Formula & Symmetry & System & Theory & Result \\
\hline
B$_2$TeO$_6$ & P2$_1$/c, monoclinic & - & HSE06 & calculated bandgap energy 5.24 eV \\
AgCuCdSiSe$_4$ & I$\bar{4}$, tetragonal & - & HSE06+SOC & intrinsic σ/τ at 900 K 0.0016 ×10¹⁸ per Ω m s \\
palladium gallium oxide PdGaO$_2$ & P6$_3$/mmc, hexagonal & - & optPBE-vdW & wavenumber of the lowest-lying optical phonon at the Brillouin zone centre (negative if imaginary) 58.64 cm⁻¹ \\
scandium copper oxide Sc$_6$Cu$_2$O & P2$_1$/c, monoclinic & - & r²SCAN & 46 component of the elastic stiffness tensor in Voigt notation 2.0 GPa \\
Au4In2AlSn3 & P3m1 & - & r²SCAN & unscreened Drude plasma energy 5.57 eV; lowest principal unscreened plasma frequency 4.19 eV; lowest plasmon energy 12.51 eV; −ε$_1$/ε$_2$ at 633 nm 0.71; α$_s$ (opaque sample) 24 %; visible transmittance T$_{vis}$ at a film thickness of 10 nm 16 % \\
europium palladium silicide EuPd$_2$Si$_2$ & I4/mmm, tetragonal & - & vdW-DF2 & enthalpy of formation -0.63 eV atom⁻¹ \\
SrLa3Ni & Pm-3m & - & r²SCAN & magnetic moment per atom 0.12 μB per atom \\
Sn2ZnRhSr & P4/nmm, no. 129 & - & r²SCAN & total DOS at the Fermi energy calculated with SOC 0.41 per eV per atom \\
Ni2Se3 & P-31c & - & r²SCAN & EFG V$_{zz}$ (Se) -7.15 ×10²¹ V/m²; Se-site field-gradient asymmetry parameter 0.91 \\
iron gallium germanide Fe$_{15}$GaGe$_4$ & P4/mmm, tetragonal & - & r²SCAN & largest local moment 2.74 μ_B; magnetisation μ$_{0M}$ 1.82 T; magnitude of the spin polarization at the Fermi level 18 %; magnetic energy difference ΔE = E$_{other}$ − E$_{FM}$ (lowest-energy other order) 45 meV per magnetic atom \\
C$_4$H$_3$N$_5$ & P2$_1$/c, monoclinic & - & r2SCAN+rVV10 & shortest C–H bond length 1.08 angstrom; shortest N–N distance 1.30 angstrom; shortest C–N bond length 1.32 angstrom \\
1T-nickel ditelluride & - & - & r2SCAN+D4 & local spin moment on Ni 0.00 μ_B \\
potassium thallium lead bromide KTlPb$_2$Br$_6$ & R3, rhombohedral & point defect $\mathrm{S_{Br}}$ (site 1 of 2), 1 of 18 replaced & GGA-PBEsol & total spin moment per cell 0.996 μ_B; maximum site-projected spin moment 0.314 μ_B \\
VTaP2 & Imm2 & on the lattice of VMoP2 & r²SCAN & mean distance to the closest neighbouring atom 2.395 angstrom; average Ta-site bond length (6 nearest neighbors) 2.467 angstrom \\
yttrium chromium gold carbide Y$_2$CrAuC & P4/mmm, tetragonal & - & r2SCAN+SOC & m$_{orb}$(C) for M ∥ c -0.002 μ_B; orbital magnetic moment of chromium with spins along the a axis -0.035 μ_B; orbital magnetic moment of carbon with spins along the a axis -0.001 μ_B \\
Fe-Cu-Al compound FeCu$_2$Al$_4$ & R$\bar{3}$m, rhombohedral & (0001)-oriented surface, d$_{slab}$ = 13.2 Å & r²SCAN & magnetic moment per atom 0.14 μB per atom \\